NiCo2Pd in P3m1, #156 | DFT-r2SCAN | density of states within about 0.2 eV of the Fermi energy 0.795 states/eV per atom | Fermi-surface average of v_F 3.767 10⁵ m/s | spin polarization near the Fermi level -62.13 % | maximum spin magnetic moment on a single atom 1.998 Bohr magnetons | μ_orb of the most magnetic element 0.092 Bohr magnetons
Mn2SiTeF6 in Fdd2, #43 | r2SCAN+U | mass per unit volume 3.68 g/cm3 | energy relative to the most stable decomposition products 69 meV atom⁻¹
RbAlP2O7 in P-1 | DFT-r2SCAN | energy spacing of the two uppermost valence bands 0.09 eV
MgSc2O in R3m | MACE-MPA-0 (machine-learned potential) | bulk modulus B 81 GPa
Sn2AsTe in R-3m, #166 | r2SCAN+rVV10 | rigidity modulus 21.7 GPa | E-modulus 58.1 GPa | Poisson's ratio ν 0.34 | mass per unit volume 6.74 g/cm3 | inverse volume compressibility 59.3 GPa | A^U 1.1
Sc3Cu4Zn2 in C2/m, #12 | DFT-r2SCAN | Zn-site V_zz 5.94 ×10²¹ V/m² | quadrupole asymmetry parameter for zinc 0.10 | Zn quadrupolar coupling constant C_Q (absolute value) 17.5 MHz | Zn NQR frequency ν_NQR (highest line) 5.25 MHz
NaAlTe2 in I-42d, #122, (101) surface plane, against: water | band alignment in G0W0 (on r2SCAN's bands) | E_vac − E_VBM at the G0W0 level 6.68 eV | surface G0W0 electron affinity 2.91 eV | G0W0 driving force for photocatalytic hydrogen evolution at pH 7 1.12 eV | hole driving force for water oxidation (G0W0, pH 7) 1.42 eV | G₀W₀ minimum band-edge margin for overall water splitting at neutral pH on the lowest-energy surface 1.12 eV
Hf2Ni in I4/mcm, #140, (001) surface plane, no spin | DFT-r2SCAN | surface energy γ 2.18 J/m2
Sc3TiCo8 in R3m, #160 | DFT-r2SCAN | net spin moment 0.66 Bohr magnetons per atom
amorphous Si80Al20 oxynitride with 71% N | r2SCAN+rVV10 (remark: a learned potential made the glass) | dens. 3.01 g/cm3
IrAl3 in P6_3/mmc, #194 | optB86b-vdW | density of states within about 0.4 eV of the Fermi energy 0.226 states/eV per atom
ThIrIn5 in P4/mmm, #123 | DFT-r2SCAN | Th-6d N(E_F) per eV per Th atom 0.52 | Th-5f N(E_F) per eV per Th atom 0.67 | Ir-5d N(E_F) per eV per Ir atom 0.41 | In-5s N(E_F) per eV per In atom 0.077 | In-5p N(E_F) per eV per In atom 0.31
In2Te2Se in Cc, In vacancy, site 4a at 0 0.09 0 | r2SCAN+rVV10 with HSE06 band edges | 0–0 transition energy for electron capture starting from charge state +1 1.08 eV | relaxation energy E_rel (electron capture, initial charge +1) 0.55 eV | PL band maximum ħω_max for radiative capture of a CBM electron in charge state +1 0.53 eV | full width at half maximum of the emission band at 300 K for electron capture at charge +1 0.40 eV
π-Mg3FeAl9Si5 | DFT-r2SCAN | T_c assuming an effective Coulomb repulsion μ* of 0.10 1.5 K | T_c assuming an effective Coulomb repulsion μ* of 0.16 0.30 K
Zr4AuSnC2 in P-6m2, #187 | DFT-r2SCAN | n(Zr 4d) per atom summed over filled states 2.9 | occupied Zr 4d band center relative to the Fermi level -2.69 eV | n(Au 5d) per atom summed over filled states 9.6 | occupied Au 5d band center relative to the Fermi level -4.80 eV | n(Sn 5s) per atom summed over filled states 1.4 | occupied Sn 5s band center relative to the Fermi level -7.57 eV
Cs3TbAc2Se6 in C2/m, #12 | r2SCAN+rVV10 (remark: 4f levels left out) | E_hull 13 meV atom⁻¹ | mass per unit volume 5.69 g/cm3 | formation energy E_f calculated with spin–orbit coupling (SOC) -2.059 eV per atom